Task: estimate the r2SCAN+rVV10 result for Cr3Si(110) on ScPtSb(110).
Answer: minimum distance across the interface d_min 2.50 Å and interfacial dipole energy 0.86 eV